Zn2Cd2SSe3 (R3m) was studied in DD-r2SCANH, where its calculated widest band gap in the vicinity of the Fermi level equals 2.010 eV and its calculated energy gap between occupied and unoccupied states equals 2.010 eV.